Within r2SCAN meta-GGA, CaY₂Ag₂Al₇ (space group R-3m, no. 166) is found to have an absorption of a small sphere in water (400 to 700 nm) of 13 μm²/μm³ and an absorption of a small sphere in water (700 to 1350 nm) of 4.5 μm²/μm³.

BaSeS (space group Cmcm, no. 63) was studied in PET-OMAD-S+D3(BJ) (machine-learned potential), where its volume equals 27.4 Å³ per atom.

CaSc3Pd4 (space group R-3m) was studied in r2SCAN meta-GGA, where its formation energy equals -0.83 eV per atom.

CaNi₃(CO₃)₄ (space group R32, no. 155) was studied in r²SCAN+U, where its Curie Weiss temperature equals 1.9 K.

Within r2SCAN meta-GGA, Ac₄Re₆O₁₉ (space group I23, no. 197) is found to have a sizes of spin moments (with spin-orbit coupling, Re) of 0.40 μB.

Fe5Si3 (space group P63/mcm) was studied in HSE06 hybrid DFT, where its density of states within about 0.4 eV of the Fermi level equals 0.261 states/eV per atom, its spin polarisation near the Fermi level equals -24.65 % and its largest spin moment on one atom equals 2.639 μB. When Fe5Si3 (P63/mcm) is measured, the ordered moment is 1.55 μB (D8_8 (Mn5Si3 type), for Fe, 0 K, 6g site).

ScHfAu (space group C2/m, no. 12) was studied in r2SCAN meta-GGA, where its electrons per atom (filled shells, Sc 3d) equals 1.8, its band centre from the Fermi level (filled shells, Sc 3d) equals -1.96 eV, its electrons per atom (filled shells, Hf 5d) equals 3.2, its band centre from the Fermi level (filled shells, Hf 5d) equals -1.80 eV, its electrons per atom (filled shells, Au 5d) equals 9.5 and its band centre from the Fermi level (filled shells, Au 5d) equals -5.35 eV.

Within r²SCAN + spin-orbit coupling, SnHPO₃ (space group Cc, no. 9) is found to have a r2SCAN gap with the coupling of 3.77 eV.

Within r2SCAN meta-GGA, Ca₂Au₅Al₂ (space group P4/mmm, no. 123) is found to have a colour CIELAB (L*) of 85, a colour CIELAB (a*) of 2, a colour CIELAB (b*) of 1 and a colour CIELAB (C*) of 2.

CsCmTe₂ (space group R-3m, no. 166) was studied in r²SCAN+rVV10, where its largest spin moment within a sphere equals 6.85 μB.

The (11-20) face of ScInSe₂ (space group R-3m, no. 166) (7.7 Å thick) was studied in DFT-LDA, where its surface electron affinity equals 3.91 eV.

TaAlB (space group Cmcm) was studied in r²SCAN, from the optical spectrum, where its plasma energy of the free electrons equals 5.13 eV.

Ir (space group Cm, no. 8) was studied in r2SCAN meta-GGA, where its net magnetic moment equals 0.00 μB per atom.

LaIrCN (space group P4/nmm, no. 129) was studied in r2SCAN meta-GGA, where its field gradient Vzz (La) equals -8.45 ×10²¹ V/m², its field gradient's asymmetry (La) equals 0.00, its quadrupole coupling size (La) equals 42.1 MHz, its highest NQR line (La) equals 9.02 MHz and its field gradient's asymmetry (C) equals 0.00.

polar orthorhombic ZrO₂ was studied in r2SCAN meta-GGA, where its rms displacement along one axis at 0 K (Zr) equals 0.032 Å and its rms displacement along one axis at 0 K (O) equals 0.053 Å.

A cadmium vacancy in MgCd₂Te₃ (space group Cc, no. 9) (position 4a, x/a = 0.0, y/b = 0.25, z/c = 0.5) was studied in r²SCAN+rVV10 with HSE06 band edges (remark: further charges may be stable), where its unpaired electrons (charge +2) equals 0.00, its unpaired electrons (charge 0) equals 0.00, its unpaired electrons (charge -1) equals 1 and its unpaired electrons (charge -2) equals 0.00.

LiClF₄ (space group I-4, no. 82) was studied in HSE06 hybrid DFT, where its computed least direct gap equals 5.76 eV.

Holes in MgCuP (space group Pnma, no. 62) was studied in HSE06 + spin-orbit coupling, where its highest power factor over relaxation time (300 K) equals 8.5 ×10¹⁰ W/(m K² s), its highest power factor over relaxation time (600 K) equals 25 ×10¹⁰ W/(m K² s) and its highest power factor over relaxation time (900 K) equals 44 ×10¹⁰ W/(m K² s).

Within r²SCAN + spin-orbit coupling, holes in ordered Mg₀.₅Hg₀.₅SiP₂ (space group I-4, no. 82) is found to have a Seebeck coefficient at 900 K (doping 1e+18 per cm³) of 790 μV/K, a Seebeck coefficient at 900 K (doping 1e+19 per cm³) of 592 μV/K, a Seebeck coefficient at 900 K (doping 1e+20 per cm³) of 393 μV/K and a Seebeck coefficient at 900 K (doping 1e+21 per cm³) of 196 μV/K.

Within r2SCAN meta-GGA, LaPtAgAl2 (space group P4/nmm) is found to have a plasma energy of 4.5 eV, a root mean square Fermi speed of 0.52 ×10⁶ m/s, a coupling weighted logarithmic mean phonon energy of 10 meV, a coupling weighted root mean square phonon energy of 16 meV, a lambda times mean square phonon energy of 150 meV² and a phonon energy below which half of lambda lies of 9.9 meV.

Within r²SCAN+rVV10, magnesium(0001) (P6₃/mmc) on a molybdenum dioxide (10-1) (P2₁/c) substrate, lattice match 3 is found to have a work of separation of 2.26 J/m², a shortest distance across of 1.98 Å and a contact potential of -0.915 eV.

Within SevenNet-l3i5 (machine-learned potential), Ag₃CuAl₆ (space group P-3m1, no. 164) (remark: without LO-TO splitting) is found to have a highest zone-center phonon frequency of 283 cm⁻¹.

Within r2SCAN meta-GGA, YbNiAl (space group P-62m, no. 189) is found to have a reflectance (450 nm) of 54 %, a reflectance (550 nm) of 56 %, a reflectance (633 nm) of 59 % and a reflectance (650 nm) of 59 %.

Within r²SCAN+rVV10, Cu₂MgBr₄ (space group I-42m, no. 121) is found to have a distance to the next valence band of 0.00 eV.